First-principles data

B2 RhGa in Pm-3m, cubic; r2SCAN; net magnetic moment per formula unit: 0.00 μB
Cu2FeGeS4 in I-42m; revPBE (remark: other calculations of this phase find no net moment); net magnetic moment per formula unit: 3.83 μB
Ni5Be in Cmmm, orthorhombic; r2SCAN; net magnetic moment per formula unit: 2.49 μB
KFe2OF5 in P4/mmm, tetragonal; r2SCAN+U; net magnetic moment per formula unit: 0.00 μB
Pd7In in Fm-3m, cubic; LDA; net magnetic moment per formula unit: 0.00 μB
Sr3InAs3 in Pnma, orthorhombic; r2SCAN; net magnetic moment per formula unit: 0.00 μB
Co2Ge in Pnma; r2SCAN (remark: the magnetic order is undecided); net magnetic moment per formula unit: 1.7 μB
Ni3Co3Ga2 in Pmmm; TASK (remark: another spin order may be lower); net magnetic moment per formula unit: 5.62 μB
Sc6IrO12 in R-3, rhombohedral; r2SCAN+D3(BJ) (remark: other calculations of this phase find no net moment); net magnetic moment per formula unit: 3.00 μB
U3Ir3Sb4 in I-43d, cubic; r2SCAN (remark: the magnetic order is undecided); net magnetic moment per formula unit: 2.38 μB
Mg2Fe3Ge4 in Fmmm, orthorhombic; r2SCAN; net magnetic moment per formula unit: 0.00 μB
Ta4Mo2RuCo in R-3m, rhombohedral; PBEsol (remark: another spin order may be lower); net magnetic moment per formula unit: 1.16 μB
MgNi3 in P63/mmc; SOGGA (remark: another spin order may be lower); net magnetic moment per formula unit: 1.14 μB
Li2CdCl4 in Imma; r2SCAN+rVV10; net magnetic moment per formula unit: 0.00 μB
Hf2VS4Te2 in C2/m; r2SCAN+D3(BJ) (remark: another spin order may be lower); net magnetic moment per formula unit: 1.58 μB
CaYON in P21/c, monoclinic; PBE; net magnetic moment per formula unit: 0.00 μB
Zr7SnO16 in P1, triclinic; r2SCAN; net magnetic moment per formula unit: 0.00 μB
NiPt2Cu3 in Pmmm, orthorhombic; PBEsol (remark: another spin order may be lower); net magnetic moment per formula unit: 1.00 μB
TiTaO4 in Cmmm, orthorhombic; MS2; net magnetic moment per formula unit: 0.68 μB
SrZnBiH in P4/nmm, tetragonal; HSE06; net magnetic moment per formula unit: 0.00 μB
Cu2Pd3Te4 in P4mm; r2SCAN+rVV10; net magnetic moment per formula unit: 0.00 μB
Ti3P in I-4, tetragonal; r2SCAN+rVV10; net magnetic moment per formula unit: 0.00 μB
LaLuSe3 in Cmcm, orthorhombic; r2SCAN+rVV10; net magnetic moment per formula unit: 0.00 μB
ScIrFeB2 in I-4m2, tetragonal; r2SCAN+SOC (remark: another spin order may be lower); net magnetic moment per formula unit: 2.28 μB
Rh2CoPtAl4 in Cmmm, orthorhombic; PBEsol; net magnetic moment per formula unit: 0.25 μB
CsCl-type RuGa; HSE06; net magnetic moment per formula unit: 0.23 μB
Ba4MnFeO6 in Cc, monoclinic; r2SCAN (remark: another spin order may be lower); net magnetic moment per formula unit: 1.00 μB
Ti2Mn in I4/mmm, tetragonal; r2SCAN; net magnetic moment per formula unit: 1.15 μB
GaAlBN3 in P1, triclinic; r2SCAN; net magnetic moment per formula unit: 0.00 μB
CsCl-type BeCo; r2SCAN; net magnetic moment per formula unit: 0.43 μB
Li2BaO2 in C2/c, monoclinic; r2SCAN; net magnetic moment per formula unit: 0.00 μB
lanthanum chromium oxide in Pm-3m, cubic; r2SCAN+U; net magnetic moment per formula unit: 0.00 μB